Simulation summary

- CuMoFe2Pt4 (space group P4/mmm): DFT-PBEsol volume of the conventional unit cell 110.1 Å³, number of formula units Z 1
- rock-salt rubidium bromide: DFT-r2SCAN unit-cell volume 332.2 Å³, number of atoms in the cell 8
- Mg4NiRhPd2Sb4 (space group I222): DFT-PBEsol cell volume 464.7 Å³, number of atoms in the cell 24
- AuAg2Br3 (space group Cmcm): SevenNet-0 (machine-learned potential) (remark: doubtful: it relaxed to a cell whose proportions differ from the given one's by over 8%) unit cell volume 630.7 Å³, number of formula units Z 4
- CsNa2TlF6 (space group R3): DFT-r2SCAN unit cell volume (hexagonal axes, Z = 3) 508.5 Å³, volume per atom 16.95 Å³
- YNiIr2Si2 (space group Imma): DFT-r2SCAN unit cell volume 363.1 Å³, number of atoms in the cell 24
- LaOsSbO6 (space group P312): vdW-DF-cx conventional cell volume 129.3 Å³, number of formula units Z 1
- TaNi2Au (space group Fmmm): SevenNet-0 (machine-learned potential) volume of the conventional unit cell 225.0 Å³, number of formula units Z 4
- dipotassium tetrachloroplatinate (space group P4/mmm): DFT-PBE unit-cell volume 216.7 Å³, number of formula units Z 1
- HfCoNiGa (space group Imm2): PET-OMat-S (machine-learned potential) conventional cell volume 110.9 Å³, number of atoms in the cell 8, volume per atom 13.86 Å³
- Zr2MnFe3 (space group R-3m): DFT-r2SCAN cell volume V (hexagonal axes) 272.2 Å³, number of atoms in the cell 18
- BaGa2SiS6 (space group P1): r²SCAN+rVV10 volume of the unit cell 226.9 Å³, number of atoms in the cell 10